| formula | symmetry | method | result |
|---|---|---|---|
| Ti2W7 | P-3m1, No. 164 | EAM (force field) | cell volume V (9 atoms) 146.6 Å³; volume per atom 16.29 Å³ |
| ordered Hf0.5Ti0.5Mo | P4/mmm, No. 123 | HSE06 | cell volume V (4 atoms) 68.60 Å³; volume per atom 17.15 Å³ |
| Pt2AuO6 | Pnnm, No. 58 | r2SCAN | cell volume V (18 atoms) 199.6 Å³; volume per atom 11.09 Å³ |
| HfSnS3Se | Cm | PBE+D3(BJ) | cell volume V (Z = 2) 277.0 Å³; volume per atom 23.08 Å³ |
| Cd2SnS3 | P21/m, No. 11 | PET-MAD-S 1.6 (machine-learned potential) | cell volume V 259.2 Å³; number of atoms in the cell 12; volume per atom 21.60 Å³ |
| WO2(SO4) | Pc, No. 7 | r2SCAN+D4 | cell volume V 233.0 Å³; number of atoms in the cell 16 |
| Mo2As2P | Cm, No. 8 | PBEsol | cell volume V (20 atoms) 332.5 Å³ |
| RbHg2AsSe | I-4m2, No. 119 | LDA | cell volume V 323.2 Å³; number of atoms in the cell 10; volume per atom 32.32 Å³ |